r2SCAN+rVV10 run on RbHf2N3 (space group P-3m1) finished: unit cell volume (6 atoms) = 85.80 Å³
r2SCAN meta-GGA run on CaLa2Pt2 (space group P4/mbm) finished: unit cell volume (Z = 2) = 265.7 Å³
r2SCAN meta-GGA run on YNi2Cu (space group R-3m) finished: unit cell volume (hexagonal axes, Z = 9) = 521.6 Å³
r2SCAN meta-GGA run on NiCuSn2 (space group P-3m1) finished: unit cell volume = 70.84 Å³, number of atoms in the cell = 4
DFT (PBEsol) run on ErMn2Ge2 (space group I4/mmm) finished: unit cell volume (10 atoms) = 160.8 Å³
r2SCANh run on Mg8ScAl15Ge8N32 (space group I-4) finished: unit cell volume = 1418 Å³, number of formula units Z = 2
DFT (PBEsol) run on Co4InNi (space group P-6m2) finished: unit cell volume = 73.11 Å³, number of atoms in the cell = 6, volume per atom = 12.19 Å³
r2SCAN+rVV10 run on BaCu2Sb2 (space group I4/mmm) finished: unit cell volume (Z = 2) = 238.0 Å³
BLYP run on Mg2Cd2SeS3 (space group P1) finished: unit cell volume = 209.2 Å³, number of formula units Z = 1, volume per atom = 26.15 Å³
DFT (PBEsol) run on Mg4CuZn (space group I422) finished: unit cell volume = 220.6 Å³, number of atoms in the cell = 12, volume per atom = 18.38 Å³
DFT (PBEsol) run on Y2Se2Te (space group Immm) finished: unit cell volume = 308.6 Å³, number of formula units Z = 2, volume per atom = 30.86 Å³
r2SCAN meta-GGA run on Ca5Pd4Ag (space group P4/mmm) finished: unit cell volume = 222.1 Å³, number of formula units Z = 1
DFT (PBEsol) run on Mg3Zn2Sn (space group P4/mmm) finished: unit cell volume = 116.1 Å³, number of atoms in the cell = 6, volume per atom = 19.35 Å³
r2SCAN meta-GGA run on MoCo2NiSi5 (space group Cm) finished: unit cell volume = 237.3 Å³, number of formula units Z = 2
r2SCAN+rVV10 run on NaCuF4 (space group P21) finished: unit cell volume = 281.3 Å³, number of atoms in the cell = 24, volume per atom = 11.72 Å³
r2SCAN+U run on brannerite-type ZnV2O6 (space group C2/m) finished: unit cell volume (Z = 2) = 199.8 Å³
HSE06 hybrid DFT run on Sr2AuCuP2 (space group P-6m2) finished: unit cell volume (Z = 1) = 132.7 Å³, volume per atom = 22.12 Å³
HSE06 hybrid DFT run on Ba3MgO4 (space group Pmmm) finished: unit cell volume = 147.0 Å³, number of atoms in the cell = 8
mBEEF run on Al5P2AsN2 (space group I-4m2) finished: unit cell volume (Z = 2) = 318.4 Å³
PET-MAD-S 1.6 (machine-learned potential) run on Cu2Ga4As2SeS3 (space group C2) finished: unit cell volume = 494.6 Å³, number of atoms in the cell = 24, volume per atom = 20.61 Å³
r2SCAN meta-GGA run on ordered Mg0.5Zn0.5O (space group R3m) finished: unit cell volume (hexagonal axes) = 141.7 Å³, number of atoms in the cell = 12
r2SCAN meta-GGA run on Al4Si (space group I4/m) finished: unit cell volume (10 atoms) = 154.1 Å³
AM05 run on Ti4Fe3RuAl8 (space group P-43m) finished: unit cell volume (Z = 1) = 215.1 Å³
rev-vdW-DF2 run on MgIn2Te4 (space group I-4) finished: unit cell volume (14 atoms) = 496.4 Å³, volume per atom = 35.46 Å³
DFT (PBE) run on HfTiV2S8 (space group Cmm2) finished: unit cell volume = 470.9 Å³, number of formula units Z = 2
HSE06 hybrid DFT run on Zr4In (space group I4/m) finished: unit cell volume (Z = 2) = 228.1 Å³
PET-OMat-S (machine-learned potential) run on B3P2Sb (space group P3m1) finished: unit cell volume = 167.0 Å³, number of atoms in the cell = 12
DFT (PBE) run on Sc2FeCo3 (space group R-3m) finished: unit cell volume (hexagonal axes) = 249.3 Å³, number of formula units Z = 3
r2SCAN meta-GGA run on Mg6RhPd5 (space group Cmmm) finished: unit cell volume = 370.6 Å³, number of formula units Z = 2
LAK run on In4AsPBi2 (space group I-4) finished: unit cell volume = 550.8 Å³, number of formula units Z = 2
PET-MAD-S 1.6 (machine-learned potential) run on HfNb4 (space group Fmmm) finished: unit cell volume = 379.0 Å³, number of formula units Z = 4
r2SCAN meta-GGA run on Nb2Ti2CN (space group Pm) finished: unit cell volume = 79.41 Å³, number of formula units Z = 1